Simulation summary

| Compound | Symmetry | Method | Bulk modulus B0 [GPa] |
|---|---|---|---|
| Tm₂ReC₂ | No. 62 | DFT (r2SCAN) | 140 |
| Ba3CuFe2O9 | P-3m1 | r2SCAN+U | 140 |
| Lu(OH)₂Cl | No. 62 | r2SCAN+rVV10 | 65 |
| Nb3Ru2Mo2 | R-3m | PET-OMAD-S (machine-learned potential) | 227 |
| Pd₃Ni₃Ge₂Si₂ | No. 8 | PET-OMat-S (machine-learned potential) | 132 |
| K₂TiWN₄ | No. 82 | MACE-MPA-0 (machine-learned potential) | 46 |
| MgRuGa | Amm2 | DFT (r2SCAN) | 134 |
| Er3CuAl3Si2 | P-62m | DFT (LDA) | 105 |
| Sc₂HfN | No. 71 | DFT (PBEsol) | 107 |
| TiHS | No. 187 | DFT (r2SCAN) | 141 |
| β-Sr₂CrO₄ | - | r2SCAN+U | 71 |
| Mg₃Pt₃Ge | No. 166 | PET-MAD-S 1.6 (machine-learned potential) | 110 |
| BaVO(H₂PO₄)(PO₄)·H₂O | No. 14 | r2SCAN+U | 61 |
| BaSr₂Ag₂Sn₂ | No. 166 | DFT (r2SCAN) | 32 |
| Fe₅Ni₃ | No. 65 | MACE-MPA-0 (machine-learned potential) | 155 |
| La6Ir3Ag | P21/m | r2SCAN+rVV10 | 55 |
| SrNiSb | No. 12 | r2SCAN+rVV10 | 51 |
| VW₃B₄ | No. 25 | DFT (r2SCAN) | 343 |
| Pd₅AuP | No. 123 | DFT (r2SCAN) | 177 |
| SrPd₃Pt₂ | No. 191 | DFT (r2SCAN) | 138 |
| Pd₃Cu₂Zn | No. 123 | DFT (r2SCAN) | 170 |
| Mn3Ni2Si | Fd-3m | DFT (r2SCAN) | 136 |
| Y5SnTe4 | I4/m | r2SCAN+rVV10 | 65 |
| Sr₄HfP₄ | No. 218 | r2SCAN+rVV10 | 50 |